Simulation summary

Formula & Space group & Method & Remark & Magnetic moment per formula unit [μB] \\
\hline
Li4HfGeN4 & P21/m & r2SCAN & - & 0.00 \\
GdHO & P4/nmm & r2SCAN & - & 0.00 \\
RbAs$_{3}$O$_{8}$ & C2/c & HSE06 & - & 0.00 \\
ZrIn$_{3}$ & I4/mmm & r2SCAN+rVV10 & - & 0.00 \\
BaCeNi$_{2}$P$_{2}$ & P$\bar{3}$m1 & r2SCAN & - & 0.00 \\
brannerite CdV$_{2}$O$_{6}$ & - & r2SCAN+rVV10 & - & 0.00 \\
Pd$_{2}$CoCuO$_{4}$ & P2/m & HSE06 & another spin order may be lower & 2.04 \\
Sc$_{4}$Ti$_{3}$O$_{12}$ & R$\bar{3}$ & r2SCAN & - & 0.00 \\
Mg$_{4}$SnTe$_{2}$ & P3m1 & r2SCAN & - & 0.00 \\
TiVO$_{4}$ & Pnc2 & PBEsol & - & 1.00 \\
NiBeAl & Pnma & r2SCAN & - & 0.00 \\
GeV$_{2}$S$_{5}$ & P$\bar{1}$ & r2SCAN+rVV10 & the magnetic order is undecided & 1.97 \\
BaNiO3 & No. 155 & r2SCAN+U & - & 0.00 \\
Zr$_{6}$FeGa$_{2}$ & P$\bar{6}$2m & r2SCAN & - & 0.00 \\
Ta$_{3}$Te$_{4}$ & C2/m & r2SCAN & - & 0.00 \\
LuMgPt2 & Fm-3m & r2SCAN & - & 0.00 \\
MnRu4Ge3 & I4/mmm & r2SCAN & - & 0.00 \\
MnInAl$_{2}$ & P4/nmm & r2SCAN & the magnetic order is undecided & 0.2 \\
Zr$_{2}$NiGa$_{3}$ & Cm & r2SCAN & - & 0.00 \\
LaIrSnGe$_{2}$ & I4mm & r2SCAN & - & 0.00 \\
K$_{2}$Ti$_{5}$Te$_{8}$ & Pm & r2SCAN & the magnetic order is undecided & 6.0 \\
NiCoO3 & R3 & r2SCAN+rVV10 & - & 1.0 \\
Ba2Sn3O8 & C2/m & HSEsol & - & 0.00 \\
Pt$_{3}$B & C2/m & r2SCAN & - & 0.00 \\
CsMnCl$_{4}$ & R$\bar{3}$ & r2SCAN+U+rVV10 & - & 4.00 \\
rhombohedral BiFeO$_{3}$ & - & vdW-DF3-opt2 & in its own antiferromagnetic order & 0.00 \\
MnAu$_{2}$ & I4/mmm & LDA & - & 3.79 \\
YbVO$_{4}$ & I4$_{1}$/amd & LDA & - & 1.00 \\
HfBi & P2$_{1}$3 & r2SCAN & - & 0.00 \\
NbMo3Se5Te3 & P3m1 & SCAN & another spin order may be lower & 0.83 \\
HfNbN & P4/nmm & PBEsol & - & 0.00 \\
KSnF$_{4}$ & P4/mmm & PBE & - & 0.00 \\